Calculated properties

crystal & space group & method & result \\
\hline
HfCrRuAl & F-43m, #216 & DFT-r2SCAN & unit cell volume 247.4 Å³; number of formula units Z 4; volume per atom 15.47 Å³ \\
HfTi4MoSi4 & P4/m, #83 & DFT-PBEsol & unit cell volume (Z = 1) 150.4 Å³; volume per atom 15.04 Å³ \\
UO2F & P2_1/m, #11 & r²SCAN+rVV10 & unit cell volume 114.0 Å³; number of formula units Z 2 \\
pyrolusite (MnO2) & - & DFT-r2SCAN & cell volume (Z = 2) 54.96 Å³ \\
C26H16O2 & P21/c & HSE06+D3 & cell volume (88 atoms) 869.9 Å³; volume per atom 9.886 Å³ \\
C16H16BrNO & P2_1, #4 & r²SCAN+rVV10 & unit cell volume (Z = 2) 671.3 Å³ \\
face-centered cubic Ta & - & DFT-PBEsol & unit cell volume 72.83 Å³; number of atoms in the cell 4 \\
NiO2 & P6_3mc, #186 & r²SCAN+rVV10 & volume of the conventional unit cell 57.76 Å³; number of atoms in the cell 6 \\
PbSiCl6 & C2, #5 & PBE+D3(BJ) & cell volume V 470.3 Å³; number of atoms in the cell 16 \\
Ti2TaVGe2 & Immm, #71 & DFT-PBEsol & cell volume V (Z = 2) 186.4 Å³ \\
Mg2CdSbCl3 & P4/mmm, #123 & PET-OMAD-S (machine-learned potential) & unit cell volume 169.1 Å³; number of atoms in the cell 7 \\
MgGeSe3 & R-3, #148 & MACE-MPA-0 (machine-learned potential) & conventional cell volume (hexagonal axes) 699.3 Å³; number of formula units Z 6 \\
Co2TiSi & Fm-3m & DFT-r2SCAN & unit cell volume (16 atoms) 186.6 Å³ \\
CdPb & P-6m2, #187 & PET-OMat-S (machine-learned potential) & cell volume V (2 atoms) 56.53 Å³ \\
AuSi2P3 & Imm2, #44 & DFT-PBEsol & cell volume (12 atoms) 227.1 Å³; volume per atom 18.93 Å³ \\
Al4N3P & Amm2, #38 & vdW-DF2 & cell volume V 217.9 Å³; number of formula units Z 2; volume per atom 13.62 Å³ \\
TaCl2I2 & Immm, #71 & PET-OMAD-S+D3(BJ) (machine-learned potential) & unit-cell volume 547.9 Å³; number of atoms in the cell 20 \\
NaCaHgSb & F-43m, #216 & PET-OMAD-S (machine-learned potential) & conventional cell volume (Z = 4) 416.7 Å³ \\
BaI2 & Cmce, #64 & DFT-PBE & cell volume 720.2 Å³; number of atoms in the cell 12; volume per atom 60.02 Å³ \\
RbY18Au38 & P4/mmm, #123 & DFT-r2SCAN & unit cell volume (57 atoms) 1230 Å³ \\
Ru4NiAl3 & P4/mmm, #123 & DFT-PBEsol & unit-cell volume 102.9 Å³; number of formula units Z 1 \\
K2AgVS4 & Fddd, #70 & r²SCAN+rVV10 & unit cell volume (64 atoms) 1620 Å³ \\
CuPt-ordered In2AsSb & - & WC & cell volume (hexagonal axes) 383.6 Å³; number of atoms in the cell 12 \\
Hg5S2Te3 & I-4m2, #119 & LAK & cell volume V 671.3 Å³; number of formula units Z 2 \\